- Cu4Ga3AlSe8 in P1: r2SCAN energy offset between the first and second valence bands 0.05 eV
- NiIr₃ in R3̄m, 193Ir Mössbauer spectrum: r2SCAN mean IS (vs. metallic Ir) 0.28 mm/s
- Ti₂N₂S in P3̄m1: r2SCAN K/G 2.08, longitudinal speed of sound 8.34 km s⁻¹, S-wave velocity VS 4.51 km s⁻¹, average speed of sound 5.04 km s⁻¹, Debye temperature TD 653 K, minimum lattice thermal conductivity 1.8 W m-1 K-1
- manganese monoboride in I4₁/amd: AM05 magnetization M 0.87 μ_B/atom [experimental value: MnB (Pnma): saturation moment per atom 0.96 μB (0 K)]
- ScIn₂Al in P4/mmm: r2SCAN enthalpy of formation -0.37 eV atom⁻¹
- Sr₂Pd₄Zn₃Ge in P4̄m2: r2SCAN strontium electric field gradient (Vzz) 0.63 ×10²¹ V/m², EFG asymmetry parameter η at the Sr site 0.35, magnitude of CQ(Sr) 4.64 MHz, position of the highest-frequency peak in the strontium NQR spectrum 0.766 MHz, germanium electric field gradient (Vzz) -1.95 ×10²¹ V/m², EFG asymmetry parameter η at the Ge site 0.00
- InMnI3 in C2/m, (001) surface, 10.6 Å film: PBEsol (remark: not the ground state) mean NN distance 2.766 Å, separation of the film's two opposite outermost atomic planes 8.467 Å, shortest interatomic distance 2.602 Å
- Cd5Be3Se6Te2 in R3m: HSE06 theoretical min. direct gap 0.847 eV
- amorphous Ge36Te50Se14: r²SCAN+rVV10 (remark: a learned potential made the glass) ρ 5.174 g/cm^3, tensile modulus 20.3 GPa, mean number of nearest neighbours 2.74, mean bond distance 2.606 Å, E_form 0.00342 eV atom⁻¹
- RbHgSbSe₃ in P2₁/c, 121Sb Mössbauer spectrum: r²SCAN+rVV10 Sb Mössbauer shift δ (w.r.t. InSb) -5.20 mm/s, Sb quadrupole coupling constant 7.88 mm/s, antimony electric field gradient (Vzz) -18.0 ×10²¹ V/m², EFG asymmetry parameter η at the Sb site 0.18
- Ga₂Al₃AsSb₄ in P1, substitutional Te impurity at the Sb site (site 2 of 4), 1 in every 12 substituted: HSE06 theoretical widest gap in the density of states around EF 0.917 eV, theoretical HOMO-LUMO gap 0.000 eV
- Sr₄Bi₂O in I4mm: HSE06 + SOC intrinsic σ/τ at 600 K 0.00054 ×10¹⁸ per Ω m s, intrinsic σ/τ at 900 K 0.018 ×10¹⁸ per Ω m s
- La₄LuZr₃Bi₂Sb₂ in C2: r2SCAN mass density 7.845 g/cm^3, mean NN distance 3.166 Å, lattice constant a 6.360 Å, length of lattice vector b 17.43 Å, cell length c 6.360 Å, conventional unit-cell parameter β 90.66 deg
- BeScAlO4 in Pnma, no spin: r²SCAN+U cell volume per atom 9.4 Å³ per atom
- ThAg₂P₂ in P3̄m1, temperature: 600 K: r2SCAN median mean free path Λ of thermal energy carriers 11 nm, median group speed of heat-conducting phonon modes 2.0 km s⁻¹, median heat-carrier lifetime 5.1 ps
- KVF2Cl2 in P4/mmm: r²SCAN+SOC density of states within about 0.2 eV of the Fermi energy 0.370 states/eV per atom, largest on-site spin moment 1.858 μB, magnitude of the largest atomic orbital magnetic moment 0.023 μB
- CsPbPO4 in Pnma: r²SCAN + SOC r²SCAN energy gap with spin-orbit interaction 3.94 eV
- CsCdCrCl₆ in P312: r²SCAN+U+rVV10 average partial charge on cesium by Bader partitioning 0.90 e, average partial charge on cadmium by Bader partitioning 1.23 e, average partial charge on chromium by Bader partitioning 1.68 e, average partial charge on chlorine by Bader partitioning -0.63 e
- CsCl-type CoFe, uniaxial [001] strain of +1.6%, laterally clamped: PBEsol mean NN distance 2.437 Å, shortest bond length from Co to its first coordination sphere 2.437 Å, first-shell Co bond distance (max.) 2.437 Å
- LaMg₂MnN₄ in Pmn2₁: r2SCAN average electron effective mass 2.10 m_e
- YHfAu4 in P4/mmm, (100) surface, ending in half a plane of YAu2 over HfAu2: r2SCAN workfunction 3.47 eV
- Sr₃BiF₄ in P4/mmm: r2SCAN enthalpy of formation -3.45 eV atom⁻¹
- X1 phase YSO, interstitial O: r²SCAN with HSE06 band edges (remark: further charges may be stable) no-phonon line energy for electron trapping by the defect in charge state 0 3.60 eV, lattice reorganization energy λ (e⁻ capture, initial q = 0) 3.78 eV
- melilite-type Na₂LiBe₂F₇: r2SCAN frequency of the strongest Raman-active phonon 523 cm^-1, area fraction of the most intense Raman line in per cent 55, differential Raman cross section per unit volume of the strongest line 4.5 ×10⁻⁹ per cm per sr, combined scattering efficiency of all Raman-active modes 8.1 ×10⁻⁹ per cm per sr, orientationally averaged clamped-ion permittivity 1.78
- AuSbS₂ in P1̄: r²SCAN+rVV10 bulk modulus −V(∂P/∂V) 17.2 GPa
- strontium hafnate in R3̄c: r2SCAN (remark: has imaginary modes) softest phonon mode frequency (negative if unstable) -32 cm^-1, highest phonon frequency ω_max 825 cm^-1
- Y₂Au₄Al in R3̄m: r2SCAN Y 4d partial density of states at the Fermi level per eV per Y atom 0.72, Au 5d partial density of states at the Fermi level per eV per Au atom 0.060, Al 3p partial density of states at the Fermi level per eV per Al atom 0.42
- BaCa₄Te₅ in C2/m: HSE06 + SOC intrinsic thermopower along the most conductive direction at 900 K -295 uV/K, Seebeck coeff. (intrinsic, 2nd most conductive direction, 900 K) -265 uV/K, thermopower S at 900 K (undoped, direction of third-highest electrical conductivity) -208 uV/K
- amorphous As₀.₁₅Sb₀.₀₆Se₀.₁₇S₀.₆₂: r²SCAN with HSE06's shift (remark: a learned potential made the glass) n (λ = 1550 nm) 2.470
- Sr₂YF₈ in P1̄: r2SCAN enthalpy of formation -3.89 eV atom⁻¹
- In₂Ga₂P₃As in P3m1: r²SCAN0 theoretical min. direct gap 1.785 eV
- Mn₃FeAl₄ in P4/mmm: MS-B86bl density of states within about 0.4 eV of the Fermi energy 0.624 states/eV per atom, spin polarization near the Fermi level -34.42 %, largest on-site spin moment 2.154 μB